1. Ba2Mg3Si4 (space group C2/m): r2SCAN energy above the convex hull 0.0 meV/atom, atomization energy per atom 3.51 eV/atom, electronic DOS g(E_F) 0.17 per eV per atom, unrenormalised electronic heat capacity coefficient 3.69 mJ/(mol K²), ρ 3.49 g cm⁻³
2. PdPt2In4 (space group R-3m): r2SCAN energy above the convex hull 78 meV/atom, atomization energy per atom 4.11 eV/atom, electronic DOS g(E_F) 0.45 per eV per atom, unrenormalised electronic heat capacity coefficient 7.49 mJ/(mol K²), ρ 10.72 g cm⁻³, ΔE_f with SOC -0.510 eV/atom
3. tetragonal Fe3Pd12Ga (space group P4/mmm, #123): r2SCAN energy above the convex hull 18 meV/atom, atomization energy per atom 4.36 eV/atom, electronic DOS g(E_F) 0.50 per eV per atom, unrenormalised electronic heat capacity coefficient 18.9 mJ/(mol K²), ρ 10.88 g cm⁻³
4. triclinic NbO2 (space group P-1, #2): r2SCAN energy above the convex hull 89 meV/atom, atomization energy per atom 6.74 eV/atom, electronic DOS g(E_F) 0.23 per eV per atom, unrenormalised electronic heat capacity coefficient 1.65 mJ/(mol K²), ρ 5.42 g cm⁻³ [experimental value: NbO2 (I41/a): density 5.9 g/cm³ (single crystal, 293 K); NbO2 (tetragonal, I41/a): cohesive energy 6.9272 eV per atom (0 K)]
5. ScTiNi4 (space group F-43m): r2SCAN energy above the convex hull 78 meV/atom, atomization energy per atom 4.95 eV/atom, electronic DOS g(E_F) 0.84 per eV per atom, unrenormalised electronic heat capacity coefficient 11.88 mJ/(mol K²), ρ 7.08 g cm⁻³
6. tetragonal La2Pd4AgAl3 (space group P-4m2, #115): r2SCAN energy above the convex hull 48 meV/atom, atomization energy per atom 4.56 eV/atom, electronic DOS g(E_F) 0.55 per eV per atom, unrenormalised electronic heat capacity coefficient 13.0 mJ/(mol K²), ρ 7.38 g cm⁻³
7. tetragonal Sr2Ca (space group I4/mmm, #139): r2SCAN energy above the convex hull 26 meV/atom, atomization energy per atom 1.88 eV/atom, electronic DOS g(E_F) 0.83 per eV per atom, unrenormalised electronic heat capacity coefficient 5.85 mJ/(mol K²), ρ 2.29 g cm⁻³
8. tetragonal AgAu4Zn3 (space group P4/mmm, #123): r2SCAN energy above the convex hull 18 meV/atom, atomization energy per atom 2.80 eV/atom, electronic DOS g(E_F) 0.25 per eV per atom, unrenormalised electronic heat capacity coefficient 4.72 mJ/(mol K²), ρ 14.06 g cm⁻³, ΔE_f with SOC -0.185 eV/atom
9. Ca2MgPd3As4 (space group P-4m2): r2SCAN energy above the convex hull 75 meV/atom, atomization energy per atom 3.79 eV/atom, electronic DOS g(E_F) 0.41 per eV per atom, unrenormalised electronic heat capacity coefficient 9.7 mJ/(mol K²), ρ 6.13 g cm⁻³
10. orthorhombic V3Rh (space group Immm, #71): r2SCAN energy above the convex hull 70 meV/atom, atomization energy per atom 5.16 eV/atom, electronic DOS g(E_F) 0.82 per eV per atom, unrenormalised electronic heat capacity coefficient 7.72 mJ/(mol K²), ρ 8.01 g cm⁻³ [experimental value: V3Rh (Pm-3n): Sommerfeld coefficient 10.04 mJ/(mol K²)]
11. hexagonal Y3Rh9Sn3B2 (space group P-62m, #189): r2SCAN energy above the convex hull 0.0 meV/atom, atomization energy per atom 5.70 eV/atom, electronic DOS g(E_F) 0.31 per eV per atom, unrenormalised electronic heat capacity coefficient 12.2 mJ/(mol K²), ρ 9.68 g cm⁻³, ΔE_f with SOC -0.789 eV/atom
12. monoclinic ordered Ba1.5Sr0.5Pd (space group C2/m, #12): r2SCAN+rVV10 energy above the convex hull 15 meV/atom, atomization energy per atom 3.33 eV/atom, electronic DOS g(E_F) 0.44 per eV per atom, unrenormalised electronic heat capacity coefficient 3.12 mJ/(mol K²), ρ 4.58 g cm⁻³
13. rhombohedral SrNi2Zn (space group R-3m, #166): r2SCAN energy above the convex hull 0.0 meV/atom, atomization energy per atom 3.31 eV/atom, electronic DOS g(E_F) 0.52 per eV per atom, unrenormalised electronic heat capacity coefficient 4.92 mJ/(mol K²), ρ 5.83 g cm⁻³
14. KTh2Se6 (space group Immm): r2SCAN+rVV10 energy above the convex hull 0.0 meV/atom, atomization energy per atom 5.01 eV/atom, electronic DOS g(E_F) 0.08 per eV per atom, unrenormalised electronic heat capacity coefficient 1.71 mJ/(mol K²), ρ 6.34 g cm⁻³, ΔE_f with SOC -1.690 eV/atom
15. orthorhombic FeIr2Al8 (space group Immm, #71): r2SCAN energy above the convex hull 42 meV/atom, atomization energy per atom 4.90 eV/atom, electronic DOS g(E_F) 0.17 per eV per atom, unrenormalised electronic heat capacity coefficient 4.5 mJ/(mol K²), ρ 6.76 g cm⁻³, ΔE_f with SOC -0.559 eV/atom
16. tetragonal Co4Rh (space group I4/m, #87): r2SCAN energy above the convex hull 25 meV/atom, atomization energy per atom 4.86 eV/atom, electronic DOS g(E_F) 0.75 per eV per atom, unrenormalised electronic heat capacity coefficient 8.85 mJ/(mol K²), ρ 9.66 g cm⁻³
17. cubic Zr6Pd7Ga16 (space group Fm-3m, #225): r2SCAN energy above the convex hull 50 meV/atom, atomization energy per atom 4.36 eV/atom, electronic DOS g(E_F) 0.34 per eV per atom, unrenormalised electronic heat capacity coefficient 23.2 mJ/(mol K²), ρ 8.37 g cm⁻³
18. orthorhombic Cu2NiF5 (space group Cmcm, #63): r2SCAN energy above the convex hull 122 meV/atom, atomization energy per atom 3.86 eV/atom, electronic DOS g(E_F) 0.33 per eV per atom, unrenormalised electronic heat capacity coefficient 6.24 mJ/(mol K²), ρ 4.57 g cm⁻³
19. rhombohedral La2NiTe (space group R-3m, #166): r2SCAN+rVV10 energy above the convex hull 105 meV/atom, atomization energy per atom 4.91 eV/atom, electronic DOS g(E_F) 0.38 per eV per atom, unrenormalised electronic heat capacity coefficient 3.52 mJ/(mol K²), ρ 6.55 g cm⁻³, ΔE_f with SOC -0.941 eV/atom
20. CaPd2Cu3 (space group P6/mmm): r2SCAN energy above the convex hull 9 meV/atom, atomization energy per atom 4.01 eV/atom, electronic DOS g(E_F) 0.30 per eV per atom, unrenormalised electronic heat capacity coefficient 4.20 mJ/(mol K²), ρ 7.72 g cm⁻³
21. Hf2Co3Ga4 (space group Fmmm): r2SCAN energy above the convex hull 113 meV/atom, atomization energy per atom 4.58 eV/atom, electronic DOS g(E_F) 0.53 per eV per atom, unrenormalised electronic heat capacity coefficient 11.34 mJ/(mol K²), ρ 10.34 g cm⁻³, ΔE_f with SOC -0.329 eV/atom
22. tetragonal La2In8Sn (space group P4/mmm, #123): r2SCAN energy above the convex hull 83 meV/atom, atomization energy per atom 3.12 eV/atom, electronic DOS g(E_F) 0.49 per eV per atom, unrenormalised electronic heat capacity coefficient 12.6 mJ/(mol K²), ρ 7.06 g cm⁻³, ΔE_f with SOC -0.363 eV/atom
23. orthorhombic LaY6Ni3 (space group Cmc2_1, #36): r2SCAN energy above the convex hull 53 meV/atom, atomization energy per atom 4.44 eV/atom, electronic DOS g(E_F) 0.77 per eV per atom, unrenormalised electronic heat capacity coefficient 18.1 mJ/(mol K²), ρ 5.48 g cm⁻³
24. La5Co2 (space group C2/c): r2SCAN energy above the convex hull 29 meV/atom, atomization energy per atom 4.18 eV/atom, electronic DOS g(E_F) 0.80 per eV per atom, unrenormalised electronic heat capacity coefficient 13.30 mJ/(mol K²), ρ 6.74 g cm⁻³